DFT results

crystal; space group; theory; optical dielectric constant (real part, 633 nm); imaginary permittivity ε″ at 633 nm
Ti2Pd3Cu3; R32, No. 155; r2SCAN meta-GGA; 0.90; 26
LaPd5P2; Immm, No. 71; r2SCAN meta-GGA; -0.17; 13
CaHf2N3; P63/mmc, No. 194; r2SCAN meta-GGA; -0.95; 4.2
BaPt5Ga3; Cmcm; r2SCAN meta-GGA; -2.0; 19
La6Al2CO; Fm-3m; r2SCAN meta-GGA; -7.4; 18
Hf5RuZn4; P4/mmm, No. 123; r2SCAN meta-GGA; 3.0; 29
BaRhIn; Pnma, No. 62; r2SCAN meta-GGA; -4.4; 21
LaUBe26; F432; r2SCAN meta-GGA; 2.6; 16
Nb4GaC2; R-3m, No. 166; r2SCAN meta-GGA; 9.4; 26
YZn2In; Pmma, No. 51; r2SCAN meta-GGA; -2.8; 27
Zr3Cu4Si6; I4/mmm, No. 139; r2SCAN meta-GGA; 0.33; 24
Ca3Mg2In; P4/mmm, No. 123; r2SCAN meta-GGA; -7.0; 13
Ca2Cu2Sn3; Cmcm, No. 63; r2SCAN meta-GGA; 7.3; 22
Ru2MnSn; Fm-3m, No. 225; r2SCAN meta-GGA; 6.0; 22
CoB (cobalt monoboride); Pnma, No. 62; r2SCAN meta-GGA; -2.1; 28
La2SbS; R-3m, No. 166; r²SCAN+rVV10; 5.9; 5.3